Computed values

formula, symmetry, method, remark, result
tetragonal CoGe2, I4/mmm, RPBE, -, cell volume V 88.69 Å³; number of atoms in the cell 6; volume per atom 14.78 Å³
tetragonal TmBa2O3F, P4/nmm, r2SCAN, -, cell volume (14 atoms) 252.6 Å³; volume per atom 18.04 Å³
monoclinic WNiO4, P2/c, CHGNet 0.3.0 (machine-learned potential), -, cell volume V (12 atoms) 134.7 Å³; volume per atom 11.22 Å³
tetragonal TiNbSr2O6, P4/mmm, r2SCAN, -, unit-cell volume (Z = 1) 125.8 Å³; volume per atom 12.58 Å³
Ag2HgGeTe4, I-4, r2SCAN, -, unit cell volume 517.3 Å³; number of atoms in the cell 16
monoclinic Fe3MnAs4, Pm, r2SCAN, -, volume of the unit cell 117.7 Å³; number of formula units Z 1
triclinic P4N2H4S4, P1, r2SCAN+D4, -, volume of the conventional unit cell (14 atoms) 242.1 Å³; volume per atom 17.29 Å³
Na3BP2, C2/m, r2SCAN+rVV10, -, unit cell volume 259.8 Å³; number of formula units Z 2
monoclinic K2VO6P, Cc, PBEsol, -, volume of the conventional unit cell 668.8 Å³; number of formula units Z 4
tetragonal NbRb2SCl5, P4mm, r2SCANh, -, unit cell volume (Z = 1) 267.5 Å³
LuScN2, P4/mmm, RPBE, -, conventional cell volume (Z = 1) 51.23 Å³; volume per atom 12.81 Å³
Au2MnGeS4, I-4, r2SCAN, -, cell volume V (Z = 2) 345.8 Å³; volume per atom 21.61 Å³
rhombohedral HgNi3RbS2, R-3m, r2SCAN, -, "volume of the conventional unit cell (hexagonal axes, 21 atoms) 466.2 Å³"
orthorhombic SnSi2, Imm2, GFN1-xTB (tight binding), -, unit-cell volume 300.1 Å³; number of formula units Z 4; volume per atom 25.01 Å³
monoclinic VTiK4F10, C2/m, PBEsol, -, unit-cell volume 529.7 Å³; number of atoms in the cell 32; volume per atom 16.55 Å³
cubic AgNiAs, F-43m, HSE12, -, volume of the unit cell (12 atoms) 192.4 Å³
Ba2YFeO6, Fm-3m, r2SCAN+U, -, conventional cell volume 551.6 Å³; number of atoms in the cell 40
trigonal ZnLiCsTe2, P3m1, optB86b-vdW, -, unit cell volume (5 atoms) 161.6 Å³; volume per atom 32.31 Å³
YNi2In4, I4/mmm, PBEsol, -, unit cell volume 266.4 Å³; number of atoms in the cell 14
tetragonal MnCaSb2, P4/nmm, MACE-MPA-0 (machine-learned potential), not the ground state, volume of the unit cell 202.9 Å³; number of atoms in the cell 8; volume per atom 25.36 Å³
triclinic Ni2K2F9, P1, r2SCAN+U, -, volume of the unit cell 181.1 Å³; number of formula units Z 1
rhombohedral Ti2MgCaO6, R3, r2SCAN, -, volume of the unit cell (hexagonal axes) 327.3 Å³; number of atoms in the cell 30
rhombohedral ZrIn3Y3Te8, R-3m, r2SCAN, -, cell volume V (hexagonal axes) 1571 Å³; number of formula units Z 3; volume per atom 34.91 Å³
rutile TiO2, -, PET-OMAD-S (machine-learned potential), -, unit cell volume (Z = 2) 61.90 Å³
orthorhombic SnAg2S2Te, Cmc21, PBEsol, -, unit cell volume (Z = 4) 628.7 Å³
SnBr2F2, C2/c, r2SCAN+rVV10, -, unit cell volume (Z = 4) 484.4 Å³; volume per atom 24.22 Å³
orthorhombic Al3PtNb2, Cmmm, PET-OMat-S (machine-learned potential), -, cell volume V (12 atoms) 193.7 Å³
orthorhombic Y2Ca3Sb4, Pna21, r2SCAN, -, volume of the conventional unit cell 1083 Å³; number of formula units Z 4
orthorhombic InSc2YN4, Pmmm, PBEsol, -, unit cell volume (8 atoms) 98.82 Å³; volume per atom 12.35 Å³
Be2Sn2SbP3, C2, r2SCANh, -, unit cell volume 345.3 Å³; number of formula units Z 2
rhombohedral Ti2Si3C3Sn2, R3m, PBE, -, "unit cell volume (hexagonal axes, 30 atoms) 475.8 Å³"
BaHg2As2, I4/mmm, PET-OMAD-S (machine-learned potential), -, unit cell volume (Z = 2) 256.4 Å³